Calculated properties

formula; space group; case; functional; remark; result
MoDyO4Cl; C2/m, #12; antisite dysprosium on the molybdenum sublattice (Dy_{Mo}); r2SCAN with HSE06 band edges; further charges may be stable; "zero-phonon line (ZPL) for hole capture at q = -2 1.92 eV; Franck-Condon shift dFC for capture of a hole by a center of charge -2 1.99 eV"
HfKS2F; P2_1/m, #11; vanadium replacing hafnium; r2SCAN with HSE06 band edges; -; "zero-phonon line (ZPL) for hole capture at q = -1 1.45 eV; Franck-Condon shift dFC for capture of a hole by a center of charge -1 0.64 eV; average phonon energy ⟨ħω⟩ for hole trapping at a defect of charge -1 37 meV; lower bound on the Huang–Rhys factor S for hole capture in charge state -1 17.1; ΔEb (classical, nonradiative hole capture, q = -1) 0.26 eV; emission maximum assuming radiative hole capture by a center of charge -1 0.81 eV"
Al2SrSe4; Cccm, #66; lithium replacing strontium (Li_{Sr}); r2SCAN+rVV10 with HSE06 band edges; further charges may be stable; "ZPL energy for electron capture by the 0 charge state 3.49 eV; Franck–Condon relaxation energy on electron trapping by the 0 charge state 0.41 eV; mean phonon energy Eph for capture of an electron by the 0 charge state 33 meV; lower bound on the electron–phonon coupling strength (Huang–Rhys S) for electron capture at defect charge 0 12.2; classical NMP barrier (e⁻ capture, initial charge state 0) 5.78 eV; free-to-bound emission peak (radiative electron capture, initial q = 0) 3.08 eV"
TaInSr2O6; C2/m, #12; nitrogen replacing oxygen (N_{O}), 8j site at (0.04, 0.26, 0.3); r2SCAN with HSE06 band edges; further charges may be stable; "ZPL energy for electron capture by the 0 charge state 3.69 eV; Franck–Condon relaxation energy on electron trapping by the 0 charge state 1.38 eV; mean phonon energy Eph for capture of an electron by the 0 charge state 49 meV; lower bound on the electron–phonon coupling strength (Huang–Rhys S) for electron capture at defect charge 0 28.2; free-to-bound emission peak (radiative electron capture, initial q = 0) 2.31 eV"